{"compound": "Ga₅Ag₃Sr₂", "space_group": "#72", "method": "DFT (r2SCAN)", "volume of the conventional unit cell [Å³]": 861.6, "number of formula units Z": 4, "volume per atom [Å³]": 21.54}
{"compound": "rock-salt InN", "space_group": "Fm-3m", "method": "WC", "unit cell volume (Z = 4) [Å³]": 101.3, "volume per atom [Å³]": 12.66}
{"compound": "CoRuLaB₂", "space_group": "#119", "method": "DFT (PBEsol)", "unit cell volume (10 atoms) [Å³]": 141.5}
{"compound": "Ga₄As₃N", "space_group": "#215", "method": "PET-OMAD-S (machine-learned potential)", "unit cell volume [Å³]": 155.2, "number of atoms in the cell": 8, "volume per atom [Å³]": 19.40}
{"compound": "GaNa₂I₃", "space_group": "#71", "method": "DFT (r2SCAN)", "conventional cell volume (Z = 2) [Å³]": 416.0}
{"compound": "In3GaTe2Se2", "space_group": "C2", "method": "SevenNet-0 (machine-learned potential)", "unit-cell volume (16 atoms) [Å³]": 489.7}
{"compound": "As₂O₂Se", "space_group": "#139", "method": "optB88-vdW", "unit cell volume [Å³]": 153.3, "number of atoms in the cell": 10}
{"compound": "Cd₃Mg₂O₅", "space_group": "#44", "method": "DFT (r2SCAN)", "volume of the unit cell [Å³]": 286.8, "number of atoms in the cell": 20}
{"compound": "Ir₃Y₂Si₅", "space_group": "#72", "method": "DFT (r2SCAN)", "cell volume V (40 atoms) [Å³]": 660.0}
{"compound": "Si₂CN₄", "space_group": "#41", "method": "MACE-MPA-0+D3(BJ) (machine-learned potential)", "volume of the unit cell (28 atoms) [Å³]": 375.2, "volume per atom [Å³]": 13.40}
{"compound": "Ca2ScRh5Ge2", "space_group": "P4/mbm", "method": "DFT (r2SCAN)", "cell volume (Z = 2) [Å³]": 343.6}
{"compound": "CdAg₂Li", "space_group": "#225", "method": "PET-OMAD-S (machine-learned potential)", "cell volume V [Å³]": 270.5, "number of formula units Z": 4}
{"compound": "Bi₂Ni₃Se₂", "space_group": "#166", "method": "DFT (r2SCAN)", "unit cell volume (hexagonal axes, Z = 3) [Å³]": 399.2}
{"compound": "cubic SnSrO₃", "method": "MACE-MPA-0+D3(BJ) (machine-learned potential)", "cell volume (Z = 1) [Å³]": 68.08}
{"compound": "Mo", "space_group": "#229", "method": "DFT (LDA)", "unit cell volume [Å³]": 30.18, "number of atoms in the cell": 2, "volume per atom [Å³]": 15.09}
{"compound": "Ge₂SbScTe₅", "space_group": "#156", "method": "rev-vdW-DF2", "unit cell volume (Z = 1) [Å³]": 262.4}